Task: estimate the PBE+U result for orthorhombic SrCo2Si2O7 [Pmn2_1].
Answer: cell volume (Z = 2) 329.0 Å³

Task: estimate the r²SCAN result for Ba10Tb20O39(O2) [Pm].
Answer: cell volume (71 atoms) 1129 Å³

Q: What does r²SCAN give for cubic ordered AgI0.75Cl0.25 [Pm-3m]?
A: The cell volume is 216.0 Å³ and the number of atoms in the cell is 8.

Q: What does r2SCAN+rVV10 give for C3H6BrLiN2 [P21/c]?
A: The cell volume (52 atoms) is 604.8 Å³.